Calculated properties

| Formula | Space group | Functional | r2SCAN most negative phonon frequency (0 if no imaginary modes) [cm-1] | max. phonon freq. (r2SCAN) [cm-1] | Average phonon frequency (r2SCAN) [cm-1] | Upper-to-lower edge frequency ratio of the lowest phonon band gap (r2SCAN, 1 if no gap) | DFT-r2SCAN zero point energy [meV atom⁻¹] | Vibrational entropy S$_{vib}$ at 298 K (r2SCAN) [J/(mol K)] |
|---|---|---|---|---|---|---|---|---|
| C3 Mg2 Mn1 N6 | P$\bar{3}$m1 | harmonic phonons (r2SCAN, with PBEsol+U's Born charges) | 0 | 2280 | 576 | 1.27 | 107.2 | 186 |